r2SCAN+U gives FePO4 (ferric phosphate) (P-42c, No. 112) a magnetization M of 0.00 μ_B/atom.

r²SCAN gives Cu3VTe2S2 (Cmm2, No. 35) a phonon free energy at 50 K of 34 meV/atom, a phonon free energy at 100 K of 30 meV/atom, a phonon free energy at 200 K of 12 meV/atom, a phonon free energy at 298 K of -18 meV/atom, a phonon free energy at 600 K of -149 meV/atom and a phonon free energy at 1000 K of -383 meV/atom.

r²SCAN predicts that Mo4N3 (Cmmm, No. 65) has a cell volume per atom of 10.9 Å³/atom.

r2SCAN+rVV10 predicts that NaHgGaBr4 (C2/m, No. 12) has an unsigned quadrupole coupling constant (QCC) of Ga of 18.7 MHz and a highest Ga NQR frequency of 10.1 MHz.

r2SCAN+rVV10 predicts that K4La3NpS8 (R-3m, No. 166) has a valence band effective density of states Nv at room temperature of 2.5e+20 cm^-3, an energy offset ΔE to the next same-spin valence band of 0.00 eV and an energy spacing ΔE between the α- and β-spin valence-band tops of 1.73 eV.

r2SCAN+rVV10 predicts that monolayer InSe on Ir(100) has an unrelaxed work of adhesion of 2.025 J/m², a vertical distance between the monolayer and the surface of 2.292 Å, a contact work function of 5.748 eV and a vacuum level shift on adding the 2D layer of -1.005 eV.

r2SCAN+U gives β-nickel niobate a min. optical phonon freq. (Γ point) of 77 1/cm.

HSE06 + SOC predicts that electrons in Sr2MgBiSb (Cmc21) has a maximum S²σ/τ at room temperature of 3.9 ×10¹⁰ W/(m K² s), a maximum S²σ/τ at 600 K of 12 ×10¹⁰ W/(m K² s) and a maximum S²σ/τ at 900 K of 22 ×10¹⁰ W/(m K² s).

r2SCAN shifted to the HSE06 gap predicts that Ca5As4P4 (C2/m) has a calculated offset of the absorption onset above the band gap of 0.44 eV, an optical absorption edge at 10 μm⁻¹ (direct transitions only) of 2.44 eV, an optical absorption coefficient for vertical transitions at a wavelength of 589 nm of 0.97 per μm and an ideal solar cell efficiency for a 0.5 μm thick absorber with direct absorption only of 18.5 %.

r²SCAN gives the 237Np Mössbauer spectrum of Rb5NpO6 (C2/m) a Np IS vs. NpAl2 of -80 mm/s, a nuclear quadrupole coupling constant of neptunium of -11.68 mm/s, a Np-site Vzz of -5.97 ×10²¹ V/m² and a Np quadrupolar asymmetry parameter ηQ of 0.29.

r2SCAN+rVV10 predicts that SrP15 (P-1, No. 2) has an orbital-resolved DOS at EF for Sr 4d (eV⁻¹ per Sr atom) of 0.33 and an orbital-resolved DOS at EF for P 3p (eV⁻¹ per P atom) of 0.22.

r2SCAN shifted to the HSE06 gap + SOC gives Bi2GaTaO7 (Imma, No. 74) a refractive index n along [100] at λ = 589 nm of 2.67, a refractive index along the b axis at 589 nm of 2.54 and a refractive index along the c axis at 589 nm of 2.61.

r²SCAN gives CaRh6GeAs3 (P-6m2) an imaginary part of the interband dielectric function at 3 eV of 14 and an imaginary part of the interband dielectric function at 5 eV of 7.5.

r2SCAN+rVV10 with HSE06 band edges gives interstitial aluminum in 2H-tungsten diselenide (remark: further charges may be stable) a zero-phonon line for electron capture in charge state +2 of 1.15 eV, a relaxation energy E_rel (electron capture, initial charge +2) of 0.02 eV, an emission maximum assuming radiative electron capture by a center of charge +2 of 1.12 eV and an emission bandwidth at room temperature for electron capture by a center of charge +2 of 0.08 eV.

r²SCAN predicts that Mg2Pt2Zn (Immm, No. 71) has an orbital-resolved DOS at EF for Pt 5d (eV⁻¹ per Pt atom) of 0.15 and an orbital-resolved DOS at EF for Zn 3d (eV⁻¹ per Zn atom) of 0.009.

r2SCAN+U gives ZnSnVF6 (P-31c, No. 163) an effective hole mass parallel to the ab plane of 24 m₀ and a hole eff. mass (c direction) of 23 m₀.